Calculated properties

CmZrO4 (R-3m) | DFT-r2SCAN | Cm spin moment magnitude (with SOC) 5.55 Bohr magnetons
MgBeTe2 (I-42d) | r²SCAN+rVV10 and r²SCAN (remark: signs depend on the cell's orientation) | piezoelectric constant e14 0.02 C/m² | piezoelectric constant e36 0.08 C/m²
TaNb5Sb2 (P-4m2) | DFT-r2SCAN | electric field gradient Vzz at Ta -2.92 ×10²¹ V/m² | quadrupole asymmetry parameter for tantalum 0.00 | absolute value of eQV_zz/h at the tantalum nucleus 224 MHz | highest-frequency Ta NQR line 48.0 MHz | electric field gradient Vzz at Sb -0.91 ×10²¹ V/m² | quadrupole asymmetry parameter for antimony 0.85
terlinguaite (Hg2OCl) | DFT-r2SCAN | mean Bader effective charge QB of Hg 0.78 e | mean Bader effective charge QB of O -0.97 e | mean Bader effective charge QB of Cl -0.58 e